DFT results

Task: estimate the DFT-r2SCAN result for Ni₈₈P₁₂ amorphous alloy (remark: a learned potential made the glass; some cells are partly ordered).
Answer: vibrational entropy at 300 K 3.57 k_B per atom and zero-point energy 37.9 meV/atom

Task: estimate the DFT-r2SCAN result for Fe₇₈Co₁₂P₁₀ amorphous alloy (remark: a learned potential made the glass; some cells are partly ordered).
Answer: vibrational entropy at 300 K 3.48 k_B per atom and zero-point energy 38.2 meV/atom